K3Na3CdBr8 [R-3m, no. 166]; r2SCAN+rVV10; atomic volume: 31.3 Å^3/atom
SrNiGeN [P4/nmm, no. 129]; DFT (r2SCAN); real dielectric function ε1(633 nm): 3.9; ε″(633 nm): 9.8
HfZrTiNi2Pd2As4 [Pm, no. 6]; DFT (r2SCAN); C11: 199 GPa; C12: 108 GPa; C13: 92.0 GPa; C22: 214 GPa; C23: 106 GPa; C33: 256 GPa
alpha-GeTe [R3m, no. 160], Mn interstitial defect; r2SCAN+rVV10 with HSE06 band edges (remark: further charges may be stable); luminescence band width at 300 K for capture of an electron by the defect with charge +2: 0.20 eV